First-principles data

| formula | space group | functional | result |
|---|---|---|---|
| C<sub>12</sub>H<sub>13</sub>N<sub>3</sub>S | P-1, no. 2 | r2SCAN+rVV10 | m<sub>e</sub>* (6° from [001]) 3.8 m_0; electron effective mass at 13° from the normal to the ac plane 6.8 m_0; m<sub>e</sub>* at 13° from a 18 m_0 |
| K<sub>2</sub>Cd<sub>2</sub>Ge<sub>2</sub>O<sub>7</sub> | P-31m, no. 162 | r2SCAN | ab-plane effective electron mass 0.32 m_0; effective electron mass in the c direction 0.34 m_0 |
| AgCuFe<sub>2</sub>O<sub>4</sub> | P-6m2, no. 187 | r2SCAN+U | ab-plane effective electron mass 2.2 m_0 |
| C<sub>2</sub>H<sub>2</sub>BNF<sub>4</sub> | P2<sub>1</sub>, no. 4 | r2SCAN+rVV10 | m<sub>e</sub>* at 7° from the (100) plane normal 8.9 m_0; m<sub>e</sub>*[010] 15 m_0; m<sub>e</sub>* (7° from [001]) 21 m_0 |
| Tl<sub>2</sub>CaUSe<sub>4</sub> | P2/m, no. 10 | r2SCAN+rVV10 | electron mass 14° off the [10−1] direction 0.80 m_0; m<sub>e</sub>*[010] 2.0 m_0; electron mass 8° off the [101] direction 7.4 m_0 |
| Cs<sub>2</sub>HgSb<sub>4</sub>S<sub>8</sub> | P-1, no. 2 | r2SCAN+rVV10 | electron mass 5° off the [1−10] direction 0.59 m_0; electron mass 17° off the [110] direction 1.4 m_0; m<sub>e</sub>* (5° from [001]) 5.8 m_0 |
| C<sub>3</sub>H<sub>10</sub>N<sub>2</sub>TeZn | Pbcm, no. 57 | r2SCAN+rVV10 | effective electron mass in the c direction 0.41 m_0; m<sub>e</sub>*[010] 0.50 m_0; m<sub>e</sub>* along a 2.0 m_0 |
| (CNS<sub>3</sub>Br)(AsF<sub>6</sub>) | P-1, no. 2 | r2SCAN+rVV10 | m<sub>e</sub>* at 2° from a 4.4 m_0; electron mass 13° off the [1−1−1] direction 37 m_0 |